Computed values

SiHF3 (Cmc21), at 4.5 GPa
functional: rVV10
cell volume per atom: 11.0 A^3/atom

trigonal MgZn₅Te₆ (P3m1, no. 156)
functional: r2SCAN+D3(BJ)
remark: doubtful: it includes the strain energy of another functional's geometry
enthalpy of formation: -0.60 eV per atom

zinc-blende GaP (F-43m), N on P's site next to interstitial H
functional: hybrid DFT (HSE06)
remark: shallow levels aren't counted
highest stable charge state q_max: 1 e
minimum stable charge: -1 e

Ba6Mg23 (Fm-3m), (100) surface
functional: RPBE
OH adsorption energy using the revised PBE functional of Hammer, Hansen and Nørskov: -1.76 eV
ΔE_Cl (RPBE): -2.94 eV
E_ads(Cl) − E_ads(OH) (RPBE): -1.18 eV

rhombohedral Ba₂AuCu (R3m, no. 160)
functional: DFT (r2SCAN)
lattice parameter a: 4.616 Å
c: 24.92 Å
D_calc: 5.797 g/cc
average nearest-neighbor distance: 3.016 Å
shortest Au–neighbor distance in the first coordination shell: 2.665 Å
maximum distance from Au to its first-shell neighbors: 2.665 Å

trigonal LiGeP (P3m1, no. 156)
functional: DFT (PBEsol)
enthalpy of formation: -0.30 eV per atom

Ba2ZnSe2F2 (P-4m2)
functional: DFT (r2SCAN)
frequency ω of the strongest infrared-active mode: 205 cm⁻¹
IR intensity of the most intense mode: 517 km/mol
sum of infrared (IR) band intensities: 1839 km/mol
highest polar LO phonon frequency: 355 cm⁻¹

monoclinic Ba₂TbAg₅S₆ (C2/m, no. 12)
functional: DFT (r2SCAN)
remark: 4f levels left out
computed bandgap energy: 1.60 eV